First-principles data

When TlAcTe$_{2}$ [#141] is calculated with r2SCAN+rVV10, the lowest zone-center optical phonon frequency is 27 cm⁻¹ and the maximum phonon frequency ω$_{max}$ is 139 cm⁻¹.
When Na3(BF4)F2 [P21/m] is calculated with DFT-HSE06, the computed E$_{gap}$ is 8.20 eV.
When BaBiPo3 [P4/nmm] is calculated with DFT-r2SCAN, the spectral bandwidth of optical hyperbolicity is 2.15 eV, the CIELAB chroma is 10, the L* colour parameter is 85, the redness (a*) is -1, the color coordinate b* is 10 and the lowest of the three principal plasma energies is 0.15 eV.
We ran DFT-HSE06 on inverse spinel CoFe$_{2}$O$_{4}$ [#74] and found that its computed E$_{g}$^dir is 2.17 eV, its ρ is 5.31 g/cc and its formation energy ΔE$_{cp}$ relative to the most competing phases is -34 meV atom⁻¹. Experimentally, CoFe2O4 (inverse spinel, Fd-3m) has a density of 5.29 g/cm³ (298 K, X-ray density).
We ran MACE-MPA-0 (machine-learned potential) on ScAuSn [#194] and found that its bulk modulus B is 98 GPa.
We ran DFT-PBEsol on Nb substituting for Hf in o-HfO$_{2}$ [#29] (12.5% Nb doping) and found that its lattice constant a is 5.196 angstrom, its lattice constant b is 4.985 angstrom, its c-axis length is 5.018 angstrom, its avg. dopant–NN distance (7 neighbors) is 2.112 angstrom and its per-atom volume change ΔV/V$_{0}$ is -0.472 %.
When rock-salt PbSe is calculated with DFT-r2SCAN, the hole effective mass m$_{h}$* harmonically averaged over directions is 0.129 m_0. Experimentally, it has a hole mass of 0.34 m_e (halite).
When Ca$_{2}$BN$_{2}$Cl [#166] is calculated with DFT-r2SCAN, the net spin moment is 0.00 μB per atom.
When LiMn2BO4 [Pc] (double counting: following, kelvin: 600) is calculated with PBEsol+DMFT at 600 K, paramagnetic, the PM-phase electronic gap within DMFT is 4.3 eV, the maximum persistent local magnetic moment along one axis in the paramagnetic state (DMFT) is 4.8 μB and the largest instantaneous local magnetic moment along one axis from DMFT is 4.83 μB.
We ran DFT-r2SCAN on Sc$_{2}$GeO [#166] and found that its volume per atom is 15.1 Å^3/atom.
When Rb$_{2}$S [#225] (cell parameters taken from Rb$_{2}$Se) is calculated with DFT (LDA), the computed minimum vertical band gap is 1.774 eV.
When Ru(CN)2 [P42/mnm] is calculated with DFT-r2SCAN, the computed E$_{gap}$ is 0.20 eV.
When ZrVO3(PO4) [Pca21] is calculated with DFT-r2SCAN, the ρ is 2.89 g/cc, the formation energy ΔE$_{cp}$ relative to the most competing phases is -5 meV atom⁻¹ and the cohesive energy of the solid is 6.24 eV per atom.
When tetragonal PtS (uniaxially strained by -2.25% along [001]) is calculated with DFT-PBE, the energy relative to the unstrained structure is 5.525 meV atom⁻¹ and the axial stress under uniaxial loading (tensile positive) is -4.106 GPa.
When MgHgSe$_{2}$ [#115] is calculated with DFT-PBEsol (remark: without LO-TO splitting), the highest Γ-point phonon frequency is 278 cm⁻¹.
When KMg$_{2}$InCl$_{6}$ [#11] is calculated with HSE06+D3, the volume per atom is 23.2 Å^3/atom.
When Pt$_{2}$NiSi [#140] is calculated with DFT-r2SCAN, the net spin moment is 0.00 μB per atom.
We ran DFT (LDA) on Hf$_{3}$ZrO$_{8}$ [#115] (biaxial ε$_{∥}$ = -0.8%, (110) plane) and found that its energy relative to the unstrained structure is 2.292 meV atom⁻¹ and its mean in-plane normal stress in the tension-positive convention is -4.111 GPa.
We ran DFT-r2SCAN on Ba$_{3}$TiO$_{5}$ [#38] and found that its heat of formation is -3.15 eV per atom.
When ScAlN$_{2}$ [#156] is calculated with DFT-HSE06, the computed E$_{gap}$ is 4.57 eV.
We ran r2SCAN+rVV10 on CuI$_{7}$ [#1] (gap: HSE06, wavelength: 589, thickness: 500) and found that its computed Kane energy E$_{P}$ of the lowest direct interband transition is 0.04 eV.
When CdZnO2 [I41/amd] is calculated with DFT-r2SCAN, the volume per atom is 11.6 Å^3/atom.
When CsTlPo2 [I4/mcm] is calculated with HSE06 with spin-orbit coupling, the computed E$_{gap}$ is 0.00 eV.
When MgSiNi3 [Pm-3m] is calculated with DFT (LDA), the computed E$_{gap}$ is 0.00 eV.